| compound | space group | system | method | remark | result |
|---|---|---|---|---|---|
| LaPdScSe3 | P21/m | - | GW (G0W0 from HSE06) | - | renormalisation factor Z at the valence-band maximum 0.75; renormalisation factor Z at the conduction-band minimum 0.77 |
| monoclinic gallium oxide | - | hydrogen at an interstitial site | r²SCAN | at or just beyond a band edge in HSE06 | (+/-) CTL above the VBM 3.47 eV |